Simulation summary

Calculations on β-As2Te3 (R-3m) with Boltzmann equation in r²SCAN+rVV10 yield a mean width of the phonons, as a share of their frequency, at 300 K by the Boltzmann equation in r2SCAN of 38.00 %.